Calculated properties

| compound | symmetry | theory | remark | result |
|---|---|---|---|---|
| Pd6PbSb | Cm | TM | doubtful: it includes the strain energy of another functional's geometry | total-energy difference E − E(ordered P4/mmm) -0.509 meV per atom |
| Ra2CdMoO6 | Fm-3m | HSE06 | - | theoretical lowest direct bandgap 3.84 eV; theoretical band gap with SOC 3.64 eV; theoretical spin-orbit-corrected direct band-gap energy 3.84 eV |